PBEsol gives NbCu5 (Cmmm) a unit cell volume of 150.2 Å³ and a number of atoms in the cell of 12.
PBEsol gives Hf2Au2InGa (P-4m2) a conventional cell volume (6 atoms) of 124.7 Å³.
r²SCANh gives Ag8AsP7N16 (P-4) a volume of the conventional unit cell (32 atoms) of 357.4 Å³ and a volume per atom of 11.17 Å³.
PBEsol gives IrCrO4 (Cmmm) a volume of the unit cell (12 atoms) of 119.2 Å³ and a volume per atom of 9.936 Å³.